Compound & Space group & Case & Functional & Remark & Result \\
\hline
FeCo(110)/YGe$_3$(010) junction & - & - & r²SCAN+rVV10 & - & work of separation 3.58 J/m²; shortest distance across 2.42 Å; contact potential 0.21 eV \\
AgZnGaS$_3$ & Cm, No. 8 & (010)-oriented surface, outermost layer AgZnGaS$_3$, subsurface AgZnGaS$_3$ & r²SCAN & - & surface energy 0.41 J/m2 \\
Ba$_2$CaCoV$_2$F$_{14}$ & C2/c, No. 15 & - & r²SCAN+U & - & field gradient Vzz (V) -9.08 ×10²¹ V/m²; field gradient's asymmetry (V) 0.29; quadrupole coupling size (V) 11.4 MHz; highest NQR line (V) 2.42 MHz \\
Ce$_2$Mn$_3$Cu$_9$As$_7$ & P-6, No. 174 & - & PBEsol+DMFT at 600 K with a fixed double counting and no 4f levels on trivalent Ce & - & magnetic ions' share of the states at the poorer edge of the gap by DMFT, taken as 0 if there is no gap or a wide band sets it 0.00 %; mean lasting moment of the Mn atoms by DMFT 3.81 μB \\
In2Ga3As2P3 & Imm2 & - & SevenNet-0 (machine-learned potential) & without LO-TO splitting & top optical phonon 324 cm-1 \\
RbPtGa$_6$ & P4/mmm, No. 123 & (211)-oriented surface & r²SCAN & - & surface energy 0.68 J/m2 \\
In$_{0.25}$Al$_{0.3125}$Ga$_{0.4375}$N/InAlN (In fraction 0.25) heterostructure on ZnO(0001) & - & - & HSE06 with spin–orbit coupling & - & electron barrier from the first layer into the second 0.440 eV; calculated first layer's gap 2.881 eV; calculated second layer's gap 3.556 eV \\
TaTe$_2$(20-1)/PaN(110) junction & - & - & r²SCAN+rVV10 & - & work of separation 1.55 J/m²; shortest distance across 3.17 Å; contact potential 2.00 eV \\